{"compound": "TlSbTeO6", "space_group": "Imma", "method": "r²SCAN+rVV10", "total magnetic moment per formula unit [μB]": 0.00}
{"compound": "β-Cu2As2O7", "method": "PBE+D3", "remark": "not the ground state", "magnetic moment [μB/formula unit]": 2.00}
{"compound": "hexagonal NiO", "space_group": "P6_3/mmc", "method": "PBEsol", "magnetic moment per formula unit [μB]": 0.33}
{"compound": "monoclinic HgAgK2Cl6", "space_group": "P2_1/c", "method": "r²SCAN+rVV10", "total spin moment [μB per formula unit]": 0.00}